| crystal | space group | system | functional | remark | result |
|---|---|---|---|---|---|
| BaPd2S4 | P21/m | - | HSE06+SOC | - | equilibrium electron-hole pair density of the undoped crystal at 900 K 3.9e+15 cm⁻³ |
| MnNi2Pt | P4/mmm | - | r2SCAN | - | abs(m_spin) on Mn (SOC) 3.72 Bohr magnetons; abs(m_spin) on Ni (SOC) 0.80 Bohr magnetons; abs(m_spin) on Pt (SOC) 0.29 Bohr magnetons; net spin magnetisation including spin-orbit coupling 5.44 μB per formula unit |
| ordered In0.5Ga0.5AlO3 | C2/c | negative charge carriers (e⁻) | HSE06+SOC | - | highest power factor normalised by the relaxation time at room temperature 2.5 ×10¹⁰ W/(m K² s); highest power factor normalised by the relaxation time at 600 K 6.9 ×10¹⁰ W/(m K² s); highest power factor normalised by the relaxation time at 900 K 12 ×10¹⁰ W/(m K² s) |
| Rh5Cu2SiB2 | P4/mbm | - | r2SCAN | - | mean interband ε″ (800–2500 nm) 38 |
| Mn2Co2NiPtGa2 | P-4m2 | - | r2SCAN | - | ρλ along the worst axis 14.0 ×10⁻¹⁶ Ω m²; current spin polarisation P 90 % |
| SrNiCuGe | R3m | - | r2SCAN | - | nearest-neighbour bond length d(Ni–Ge) 2.40 Å; nearest-neighbour bond length d(Cu–Ge) 2.46 Å; nearest-neighbour bond length d(Sr–Ni) 2.97 Å |
| TaMoN/Ga2AsSb(001) interface | - | - | r2SCAN with HSE06 band edges | this method failed its lab check | barrier height ΦBn 0.08 eV; barrier height ΦBp 0.34 eV |
| Ag2SnS2Se | Cmc21 | (100) facet, film thickness 12.2 Å | r2SCAN+D3(BJ) | - | surface energy per unit area 0.33 J m-2 |
| IrRhZnAl | P42/mmc | - | rev-vdW-DF2 | doubtful: it includes the strain energy of another functional's geometry | E − E(F-43m ordering) 13.58 meV/atom |
| C26H22Bi2Br6S4 | P-1 | (010) facet, top layer Br (out of C2Br), then 2 Br, H, H, C, Bi, Bi, H, H and CHS, from the bulk band edges | HSE06 | - | surface IP 6.04 eV |
| Na2BeSiO4 | P21/c | Na vacancy, site 4e at 0.26 0.68 0.14, in the growth that favours it most | r2SCAN with HSE06 band edges | further charges may be stable | ΔHf (EF = E_VBM + Eg/2) 0.09 eV |
| Mn5Fe | Cm | biaxial ε∥ = -0.8%, (100) plane | r2SCAN | - | cell volume per atom 10.2 Å3/atom |
| amorphous Si65Ge15B11La9 oxide | - | - | r2SCAN+rVV10 | a learned potential made the glass | optical relative permittivity ε_opt 2.39; relative permittivity εr (static) 5.45 |
| ZrTi2ZnN | P4/mmm | - | r2SCAN | - | cell volume per atom 15.0 Å3/atom |
| Sc2Rh3Si5 | Ibam | - | r2SCAN | - | Drude plasma frequency 2.56 eV; vF,rms 3.34 ×10⁵ m/s; λ × ρ0 27.3 ×10⁻¹⁶ Ω m²; ωp,min 2.23 eV; plasma frequency along the direction where it is highest 2.80 eV; ρ0λ along the best axis 22.5 ×10⁻¹⁶ Ω m² |
| As2SSe2 | R-3m | - | LDA | doubtful: the gap is so narrow that the bands may be inverted | electron effective mass m* 0.11 m_0 |
| Ag9BS6 | P1 | - | r2SCAN | - | Ag 4d orbital occupancy per atom 9.8; silver 4d band centre (filled states only, valence band top at zero) -3.66 eV; B 2p orbital occupancy per atom 2.3; S 3p orbital occupancy per atom 4.8; sulfur 3p band centre (filled states only, valence band top at zero) -3.22 eV |
| ordered Rb0.5K0.5RuS2 | C2 | - | HSE06 | - | calculated minimum vertical gap between the valence and conduction bands 1.05 eV |
| BaZrZn4 | P6/mmm | - | r2SCAN | - | minimum Zn–Zn interatomic distance 2.54 Å; nearest-neighbour bond length d(Zr–Zn) 2.90 Å; nearest-neighbour bond length d(Ba–Zn) 3.62 Å |
| Ca2Ni4ZnSb3 | P-4m2 | - | r2SCAN | - | interband ε2 at 0.5 eV 61; interband ε2 at 0.75 eV 28; interband ε2 at 1 eV 23; interband ε2 at 1.25 eV 17; interband ε2 at 1.5 eV 16; interband ε2 at 2 eV 12 |
| AgZn3Ga3 | P63/m | - | r2SCAN | - | avg. Bader vol. (Ag) 18.1 Å^3; avg. Bader vol. (Zn) 14.8 Å^3; avg. Bader vol. (Ga) 17.5 Å^3 |
| SrGaAl | P-6m2 | (10-10) surface, ending in half a plane of Sr over Al | r2SCAN | - | work function 2.68 eV |
| SrNb2V2O11 | R-3m | - | r2SCAN | - | electron effective mass m* 1.20 m_0 |
| VO2 | C2/m | - | HSE06 | - | max abs(m) in V atomic spheres 0.78 Bohr magnetons |
| RbLaPtO3 | C2/m | - | r2SCAN | - | La quadrupolar coupling magnitude 33.7 MHz; highest zero-field quadrupole resonance frequency of the La nuclei 6.78 MHz |
| Y2Co2Sn | Cmmm | - | r2SCAN | - | principal component of the electric field gradient at the yttrium site -2.28 ×10²¹ V/m²; η of the EFG at Y 0.28; principal component of the electric field gradient at the cobalt site -3.19 ×10²¹ V/m²; η of the EFG at Co 0.61; Co quadrupolar coupling magnitude 32.4 MHz; highest zero-field quadrupole resonance frequency of the Co nuclei 6.67 MHz |
| CaCu4SbAs | Cmmm | - | PBEsol+SOC | - | electronic DOS in a window of about ±0.4 eV centered on the Fermi energy 0.256 states/eV per atom |
| Cd3TeS2 | Fdd2 | - | r2SCAN+rVV10 and r2SCAN | - | Fröhlich coupling constant α for electrons 0.431; electron-polaron binding energy Eb 13 meV; polaron effective mass m*p (electron) 0.13 m_0; Fröhlich coupling constant α for holes 0.961; binding energy of the hole polaron 30 meV; effective LO phonon energy ħω_LO 31 meV |
| BaCoIrGe2 | I-4m2 | - | r2SCAN | - | bulk elastic modulus 69 GPa |
| ordered MgZr0.5Hf0.5N2 | P2/m | - | r2SCAN | - | mean distance between the hafnium site and the 6 closest atoms 2.200 Å |
| MgCdGe2P4 | I-4 | (101) surface, ending in half a plane of P over Cd, from the bulk band edges | r2SCAN | - | surface IP 5.06 eV |
| Ni11In5 | P2/m | - | r2SCAN | - | cell volume per atom 13.3 Å3/atom |